Simulation summary

| formula | symmetry | system | theory | remark | result |
|---|---|---|---|---|---|
| CrSnS3 | P21/m | - | r2SCAN+rVV10 | - | C46 3.2 GPa |
| YSc2MgGa4 | R-3m | - | DFT-r2SCAN | - | width of the hyperbolic frequency range 0.00 eV; average interband contribution to Im(ε) in the 800–2500 nm range 37 |
| SrCa3Sn2 | Pmc21 | electrons | HSE06+SOC | - | peak thermoelectric power factor per relaxation time at 300 K 9.3 ×10¹⁰ W/(m K² s); peak thermoelectric power factor per relaxation time at 600 K 27 ×10¹⁰ W/(m K² s); peak thermoelectric power factor per relaxation time at 900 K 48 ×10¹⁰ W/(m K² s) |
| Eu5In2Sb6 | Pbam | - | r2SCAN+rVV10 | - | plasma frequency ω_p 0.78 eV; rms electron group velocity at E_F 2.04 ×10⁵ m/s; ρλ 191 ×10⁻¹⁶ Ω m²; minimum plasma frequency 0.46 eV; maximum plasma energy ħω_p 0.94 eV; ρ_0λ along the best axis 151 ×10⁻¹⁶ Ω m² |
| argutite (GeO2) | - | F substituting for O neighboring a Ge vacancy defect | PBE0 | F_O–v_Ge can rearrange into a lower defect | (2-/3-) level relative to the valence band maximum 2.18 eV |
| Tb0.75Lu0.25VO4 | I41/amd | random solid solution | DFT-HSE06 | 4f levels left out | computed energy gap 4.49 eV |
| Fr2NaHgF6 | Fm-3m | - | DFT-r2SCAN | - | reflectance at a wavelength of 450 nm 18 %; reflectance at a wavelength of 550 nm 12 %; reflectance at a wavelength of 633 nm 8 %; reflectance at a wavelength of 650 nm 9 % |
| BaCoN | Pnma | - | r2SCAN shifted to the HSE06 gap | - | computed absorption onset relative to the band gap 0.09 eV; lowest photon energy with direct absorption coefficient α_dir ≥ 10 μm⁻¹ 1.71 eV; direct absorption coefficient at 589 nm 26 per μm; ideal solar cell efficiency η (thickness L = 0.5 μm, direct absorption) 27.8 % |